Computed values

1. Ca₂BiZrO₆ (space group R3, #146): r2SCAN meta-GGA vibrational Helmholtz energy A_vib at 50 K 54 meV/atom, vibrational Helmholtz energy A_vib at 100 K 52 meV/atom, vibrational Helmholtz energy A_vib at 200 K 42 meV/atom, vibrational Helmholtz energy A_vib at 298 K 24 meV/atom, vibrational Helmholtz energy A_vib at 600 K -72 meV/atom, vibrational Helmholtz energy A_vib at 1000 K -257 meV/atom
2. Ca₃Cu₄Zn₂ (space group C2/m, #12): r2SCAN meta-GGA plasma frequency 4.85 eV, Fermi velocity vF (rms) 6.11 ×10⁵ m/s, electrical resistivity times electron MFP 13.8 ×10⁻¹⁶ Ω m², lowest Drude plasma frequency 4.01 eV, ħω_p (max) 5.63 eV, resistivity scaling figure of merit ρλ for the best axis 10.5 ×10⁻¹⁶ Ω m²
3. TaMo₃S₈ (space group Imm2, #44): vdW-DF2 (remark: doubtful: it includes the strain energy of another functional's geometry) formation energy from the elements -1.0 eV/atom
4. La₃Ir₂O (space group C2/c, #15): r2SCAN meta-GGA wavelength of the dip in reflectivity 570 nm, reflectance R(λ_dip) 40 %
5. Nb6WRh (space group Pm-3): r2SCAN meta-GGA imaginary part of the interband dielectric function at 3 eV 19, imaginary part of the interband dielectric function at 5 eV 15
6. Zn₃Sb₆Se₂S (space group Cm, #8): DFT-LDA volume 27 A^3/atom
7. Ba2CuTeO6 (space group C2/m): r2SCAN meta-GGA Vzz at the Cu nucleus -16.9 ×10²¹ V/m², asymmetry parameter of the electric field gradient at Cu 0.02, Cu quadrupolar coupling magnitude 90.0 MHz, highest pure quadrupole resonance frequency of copper 45.0 MHz
8. Fe₁₂GaSn (space group P2/m, #10): r2SCAN meta-GGA electronic density of states near the Fermi level (within about 0.4 eV) 0.564 states/eV per atom, spin polarization ratio near the Fermi energy -40.31 %, maximum site-projected spin moment 2.755 μ_B, ΔH_mix relative to Fe₆Ga (R3̄m) and Fe₆Sn (R3̄m) 3.210 meV/atom